Calculated properties

tetragonal Ta2Se (space group P4/nmm) | r²SCAN+rVV10 | unit-cell volume (Z = 2) 113.3 Å³
orthorhombic CsPd2Sn (space group Pmmn) | r²SCAN | unit-cell volume (8 atoms) 238.7 Å³ | volume per atom 29.84 Å³
orthorhombic GeSi5 (space group Pmn2_1) | PBEsol | unit-cell volume (12 atoms) 245.3 Å³
monoclinic Ag7Cu (space group C2/m) | HISS | unit-cell volume 273.4 Å³ | number of atoms in the cell 16